Simulation summary

Formula	Symmetry	Theory	Result
YbSO4	Cmcm	r²SCAN+rVV10	volume of the conventional unit cell (Z = 4) 305.0 Å³
VTaCSi	R3m	r²SCAN	volume of the conventional unit cell (hexagonal axes, Z = 3) 153.9 Å³; volume per atom 12.82 Å³
wurtzite CdTe	-	GGA-PBEsol	volume of the conventional unit cell (4 atoms) 135.5 Å³
W2SnMoS8	Pmm2	r²SCAN+D3(BJ)-ATM	cell volume (12 atoms) 232.8 Å³; volume per atom 19.40 Å³
Cs2InTiH6	Fm-3m	GGA-PBEsol	conventional cell volume (Z = 4) 686.5 Å³
CuAg2In2	P-3m1	GGA-PBEsol	cell volume 95.62 Å³; number of formula units Z 1
ZrVN2	Pmma	SevenNet-0 (machine-learned potential)	cell volume V (Z = 2) 85.92 Å³
Ni7PtAl4	Pm	r²SCAN	volume of the conventional unit cell (12 atoms) 140.4 Å³
rubidium-intercalated graphite (RbC8)	-	rVV10	unit-cell volume (Z = 8) 977.8 Å³
MgZnSSe	R3m	MACE-MPA-0 (machine-learned potential)	cell volume (hexagonal axes, 24 atoms) 566.3 Å³; volume per atom 23.60 Å³
Ti3Si4Ge2	C2	r²SCAN	cell volume 262.8 Å³; number of formula units Z 2
Ti2Mo	P4/mmm	mBEEF	unit cell volume 96.17 Å³; number of formula units Z 2
MgTiPt2Sb2	I-42d	r²SCAN+rVV10	volume of the unit cell (24 atoms) 481.7 Å³
Ca2ScTaO6	Fm-3m	HSE	unit cell volume 514.2 Å³; number of atoms in the cell 40
ordered Sn0.25Si0.25Ge0.5	P-4m2	MACE-MPA-0 (machine-learned potential)	conventional cell volume (4 atoms) 99.97 Å³
GeSi2	P-3m1	GFN1-xTB (tight binding)	unit-cell volume (Z = 2) 136.2 Å³
PtCu	P-6m2	PW91	unit cell volume (Z = 1) 28.21 Å³
CuInGe	F-43m	optB88-vdW	cell volume (12 atoms) 256.5 Å³
Hf2ZrSnSi4O16	P-4m2	SevenNet-0 (machine-learned potential)	volume of the conventional unit cell (24 atoms) 266.3 Å³; volume per atom 11.10 Å³
TaTiNb2Cu4	P4mm	SevenNet-l3i5 (machine-learned potential)	cell volume (Z = 1) 120.4 Å³
ferroelectric LiTaO3	R3c	GGA-PBEsol	unit-cell volume (hexagonal axes, Z = 6) 314.9 Å³; volume per atom 10.50 Å³
BP	P-6m2	r²SCAN+rVV10	unit-cell volume (4 atoms) 65.60 Å³
ReWS4	Pm	PBE+D3(BJ)	conventional cell volume (Z = 1) 102.9 Å³
CCTO (CaCu3Ti4O12)	-	r²SCAN	cell volume V 403.2 Å³; number of atoms in the cell 40
C4H14N2O6S2Zn	C2/c	r²SCAN+rVV10	unit cell volume (116 atoms) 1128 Å³
GeO2	Fddd	rigid-ion Morse (force field)	volume of the unit cell (24 atoms) 244.5 Å³; volume per atom 10.19 Å³
Au4In3	I4/mmm	GGA-PBEsol	unit cell volume (14 atoms) 273.8 Å³; volume per atom 19.55 Å³
Mg8ZnN6	C222	HSE	volume of the conventional unit cell (30 atoms) 372.9 Å³; volume per atom 12.43 Å³
Sc5Zr5Si6	Amm2	r²SCAN	unit cell volume (Z = 2) 613.4 Å³
BaYPd2Al4	Amm2	BEEF-vdW	unit cell volume (Z = 2) 351.9 Å³; volume per atom 21.99 Å³
CdHgTe2	P-4m2	Stillinger-Weber (force field)	unit cell volume 135.4 Å³; number of formula units Z 1
body-centered cubic Nb	-	MS2	cell volume (2 atoms) 35.47 Å³